[hybrid DFT (HSE06)] Ba3Zr2PbO9 [P-3m1]: unit cell volume (Z = 1) = 224.6 Å³, volume per atom = 14.98 Å³
[r2SCAN+U+rVV10] monoclinic Mn2CrI6 [No. 14]: unit-cell volume = 605.2 Å³, number of formula units Z = 2, volume per atom = 33.62 Å³
[HSE12s] orthorhombic CrGa [No. 63] (remark: doubtful: it relaxed to a cell whose proportions differ from the given one's by over 8%): unit cell volume (Z = 4) = 135.8 Å³
[DFT (r2SCAN)] Tb3Ru2Ge3 [Cmcm]: unit cell volume = 644.8 Å³, number of formula units Z = 4
[r2SCAN+rVV10] trigonal Ra2BaTeS2 [No. 164]: cell volume V = 227.9 Å³, number of formula units Z = 1
[hybrid DFT (HSE06)] BaGa2O4 [P6322]: unit cell volume = 224.2 Å³, number of atoms in the cell = 14, volume per atom = 16.01 Å³
[DFT (r2SCAN)] monoclinic Li3Mg4Al3O10 [No. 12]: unit cell volume = 340.4 Å³, number of formula units Z = 2
[MACE-MPA-0 (machine-learned potential)] orthorhombic TiRuTaVO8 [No. 44]: unit cell volume = 269.6 Å³, number of atoms in the cell = 24
[DFT (PBE)] rhombohedral Sc2InGaS6 [No. 146]: volume of the unit cell (hexagonal axes) = 632.4 Å³, number of formula units Z = 3
[r2SCAN+rVV10] ZrWS5 [P21/m]: cell volume V = 281.1 Å³, number of atoms in the cell = 14
[r2SCAN+SOC] Hg4S3Se [P3m1]: cell volume V = 212.9 Å³, number of atoms in the cell = 8, volume per atom = 26.61 Å³
[r2SCAN+rVV10] tetragonal Fr3LaBr6 [No. 84]: unit cell volume (Z = 2) = 820.6 Å³
[PET-OMat-S+D3(BJ) (machine-learned potential)] orthorhombic AgAuS [No. 63]: unit cell volume = 236.3 Å³, number of atoms in the cell = 12
[PET-OMat-S (machine-learned potential)] cubic Cu6MgAl [No. 225]: unit cell volume = 409.7 Å³, number of atoms in the cell = 32
[DFT (PBEsol)] monoclinic Ca2SnSb2 [No. 12]: unit-cell volume (10 atoms) = 285.7 Å³, volume per atom = 28.57 Å³
[HSE06+D3] orthorhombic CsYHgSe3 [No. 63]: unit cell volume = 709.2 Å³, number of atoms in the cell = 24